Computed values

| Formula | Space group | Theory | Result |
|---|---|---|---|
| Sc$_{3}$IrZn$_{2}$ | #65 | r2SCAN meta-GGA | 11 component of the elastic stiffness tensor in Voigt notation 187 GPa; 12 component of the elastic stiffness tensor in Voigt notation 29.5 GPa; 13 component of the elastic stiffness tensor in Voigt notation 88.4 GPa; 22 component of the elastic stiffness tensor in Voigt notation 197 GPa; 23 component of the elastic stiffness tensor in Voigt notation 94.6 GPa; 33 component of the elastic stiffness tensor in Voigt notation 133 GPa |
| Y$_{2}$IrGa$_{2}$ | #12 | r2SCAN meta-GGA | 46 component of the elastic stiffness tensor in Voigt notation 2.4 GPa |
| Ag$_{5}$Al$_{2}$F$_{12}$ | #12 | r2SCAN meta-GGA | 11 component of the elastic stiffness tensor in Voigt notation 108 GPa; 12 component of the elastic stiffness tensor in Voigt notation 57.9 GPa; 13 component of the elastic stiffness tensor in Voigt notation 55.1 GPa; 22 component of the elastic stiffness tensor in Voigt notation 133 GPa; 23 component of the elastic stiffness tensor in Voigt notation 39.2 GPa; 33 component of the elastic stiffness tensor in Voigt notation 58.7 GPa |
| Ti$_{4}$GaC$_{2}$S | #187 | r2SCAN meta-GGA | 11 component of the elastic stiffness tensor in Voigt notation 345 GPa; 12 component of the elastic stiffness tensor in Voigt notation 76.0 GPa; 13 component of the elastic stiffness tensor in Voigt notation 81.2 GPa; 33 component of the elastic stiffness tensor in Voigt notation 317 GPa; 44 component of the elastic stiffness tensor in Voigt notation 132 GPa |
| NiIrO$_{4}$ | #65 | r²SCAN+U | 44 component of the elastic stiffness tensor in Voigt notation 72.8 GPa; 55 component of the elastic stiffness tensor in Voigt notation 120 GPa; 66 component of the elastic stiffness tensor in Voigt notation 30.8 GPa |
| ErP₂Ru₂ | I4/mmm | r2SCAN meta-GGA | 11 component of the elastic stiffness tensor in Voigt notation 351 GPa; 12 component of the elastic stiffness tensor in Voigt notation 137 GPa; 13 component of the elastic stiffness tensor in Voigt notation 105 GPa; 33 component of the elastic stiffness tensor in Voigt notation 286 GPa; 44 component of the elastic stiffness tensor in Voigt notation 95.0 GPa; 66 component of the elastic stiffness tensor in Voigt notation 158 GPa |
| V$_{4}$O$_{3}$F$_{9}$ | #1 | r²SCAN+U | 45 component of the elastic stiffness tensor in Voigt notation -2.5 GPa; 46 component of the elastic stiffness tensor in Voigt notation -3.7 GPa; 56 component of the elastic stiffness tensor in Voigt notation -22.7 GPa |
| C$_{15}$H$_{10}$CsNO$_{5}$ | #4 | r²SCAN+rVV10 | 46 component of the elastic stiffness tensor in Voigt notation -1.5 GPa |